Computed values

formula  space group  functional  result
MnFe2SnC  C2/m  DFT-r2SCAN  elastic modulus c11 234 GPa; elastic modulus c12 101 GPa; elastic modulus c13 57.9 GPa; elastic modulus c22 256 GPa; elastic modulus c23 60.1 GPa; elastic modulus c33 247 GPa
BiSr4SbO  I4mm, no. 107  r2SCAN+rVV10  elastic modulus c11 91.0 GPa; elastic modulus c12 22.6 GPa; elastic modulus c13 23.3 GPa; elastic modulus c33 60.0 GPa; elastic modulus c44 25.7 GPa; elastic modulus c66 36.1 GPa
La5P4F  I4, no. 79  r2SCAN+rVV10  elastic modulus c11 139 GPa; elastic modulus c12 32.4 GPa; elastic modulus c13 18.9 GPa; elastic modulus c33 162 GPa; elastic modulus c44 28.2 GPa; elastic modulus c66 40.7 GPa
AlMgGe  Pnma, no. 62  DFT-r2SCAN  elastic modulus c44 18.1 GPa; elastic modulus c55 40.9 GPa; elastic modulus c66 36.1 GPa
Co3Mn5  Cmmm, no. 65  DFT-r2SCAN  elastic modulus c11 299 GPa; elastic modulus c12 106 GPa; elastic modulus c13 43.4 GPa; elastic modulus c22 214 GPa; elastic modulus c23 99.8 GPa; elastic modulus c33 298 GPa
SrSb2O4  C2/m  r2SCAN+rVV10  elastic modulus c46 -2.4 GPa
Al3Pt5  Pbam, no. 55  DFT-r2SCAN  elastic modulus c44 75.7 GPa; elastic modulus c55 99.2 GPa; elastic modulus c66 44.4 GPa
Nd4N2Te3  Pnma, no. 62  r2SCAN+rVV10  elastic modulus c44 20.0 GPa; elastic modulus c55 25.7 GPa; elastic modulus c66 16.4 GPa
In3Mg4  Immm, no. 71  DFT-r2SCAN  elastic modulus c44 15.1 GPa; elastic modulus c55 23.5 GPa; elastic modulus c66 15.5 GPa
MnTiSe3  P21/m  r2SCAN+rVV10  elastic modulus c11 93.3 GPa; elastic modulus c12 26.8 GPa; elastic modulus c13 16.2 GPa; elastic modulus c22 111 GPa; elastic modulus c23 17.5 GPa; elastic modulus c33 46.7 GPa
FeGeF6  P-1  r2SCAN+U  elastic modulus c11 60.6 GPa; elastic modulus c12 -4.4 GPa; elastic modulus c13 26.1 GPa; elastic modulus c22 59.5 GPa; elastic modulus c23 32.9 GPa; elastic modulus c33 92.3 GPa
nickel monosilicide  Pmmn, no. 59  DFT-r2SCAN  elastic modulus c11 185 GPa; elastic modulus c12 182 GPa; elastic modulus c13 128 GPa; elastic modulus c22 251 GPa; elastic modulus c23 129 GPa; elastic modulus c33 442 GPa